First-principles data

At the HSE06+SOC level, holes in α-tungsten trioxide (P4/ncc, No. 130) shows a Seebeck coefficient α for a doping density of 1e+18/cm³ at 900 K of 890 μV/K, a Seebeck coefficient α for a doping density of 1e+19/cm³ at 900 K of 692 μV/K, a Seebeck coefficient α for a doping density of 1e+20/cm³ at 900 K of 494 μV/K and a Seebeck coefficient α for a doping density of 1e+21/cm³ at 900 K of 295 μV/K.

According to r2SCAN+rVV10, scandium indium sulfide (Sc3InS6) (I4_1/amd, No. 141) has a density of 3.23 g/cc, an energy above the lowest-energy combination of other phases of 20 meV/atom and an E_coh of 5.21 eV atom⁻¹.